Q: What does DFT-r2SCAN give for potassium gold fluoride (K₅AuF₈) (I4̄)?
A: The conduction-band effective mass parallel to the ab plane is 6.2 m_0.

Task: estimate the DFT-PBEsol result for AgZnSbO₄ (I4̄) (remark: doubtful: the gap is so narrow that the bands may be crossed or inverted).
Answer: calculated Eg 0.08 eV

Q: What does r²SCAN+SOC give for Y₂SiS (I4₁/amd)?
A: The formation energy is -1.65 eV per atom.

Q: What does the study of doping limits (r²SCAN, against HSE06's band edges) give for ordered InAs₀.₅P₀.₅ (P4̄m2)?
A: The E_CBM − E_pin for n-type doping is -1.15 eV and the p-type doping limit relative to the valence band maximum is -0.50 eV.

Task: estimate the DFT-r2SCAN result for YbAgGa₂ intermetallic (Pnma).
Answer: 5d-projected local density of states at the Fermi level per eV per ytterbium atom 0.40, 4f-projected local density of states at the Fermi level per eV per ytterbium atom 1.39, 4d-projected local density of states at the Fermi level per eV per silver atom 0.053, 4s-projected local density of states at the Fermi level per eV per gallium atom 0.023 and 4p-projected local density of states at the Fermi level per eV per gallium atom 0.30

Task: estimate the r²SCAN+rVV10 result for La₂YScBi₄ intermetallic (P2/m).
Answer: N(EF) 0.12 per eV per atom

Q: What does r²SCAN with HSE06 band edges give for a sulfur-for-phosphorus substitution in B₆P (boron subphosphide) (R3̄m)?
A: The unpaired electron number in the q = +1 state is 0.00, the unpaired electron number in the q = 0 state is 1 and the unpaired electron number in the q = -1 state is 0.00.

Q: What does DFT-r2SCAN give for Ta3Nb2Ru (Imma)?
A: The imaginary dielectric function ε2 (interband only) at 0.5 eV is 104, the imaginary dielectric function ε2 (interband only) at 0.75 eV is 46, the imaginary dielectric function ε2 (interband only) at 1 eV is 30, the imaginary dielectric function ε2 (interband only) at 1.25 eV is 28, the imaginary dielectric function ε2 (interband only) at 1.5 eV is 28 and the imaginary dielectric function ε2 (interband only) at 2 eV is 24.

Q: What does DFT-r2SCAN give for Ca₂MgPt₂Al₃ intermetallic (Cm)?
A: The imaginary dielectric function ε2 (interband only) at 0.5 eV is 81, the imaginary dielectric function ε2 (interband only) at 0.75 eV is 39, the imaginary dielectric function ε2 (interband only) at 1 eV is 29, the imaginary dielectric function ε2 (interband only) at 1.25 eV is 23, the imaginary dielectric function ε2 (interband only) at 1.5 eV is 21 and the imaginary dielectric function ε2 (interband only) at 2 eV is 8.9.

Task: estimate the DFT-HSE06 result for chalcopyrite cadmium silicon arsenide (biaxially strained by -1% in the (100) plane).
Answer: frequency of the lowest Γ-point optical mode (negative values denote imaginary frequencies) 51.01 cm-1

Q: What does r²SCAN+rVV10 give for cubic Fe (100) covered by antiperovskite Ti₃InN (100)?
A: The separation work is 4.89 J m⁻², the minimum distance across the interface d_min is 2.02 Å and the contact potential difference is -0.21 eV.

Task: estimate the r²SCAN+rVV10 with HSE06 band edges result for a chlorine-for-sulfur substitution in 2H-gallium(II) sulfide.
Answer: (+1/0) charge transition level above the VBM 1.63 eV, (+1/0) charge transition level below the CBM 0.70 eV, (0/-1) charge transition level above the VBM 1.76 eV and (0/-1) charge transition level below the CBM 0.57 eV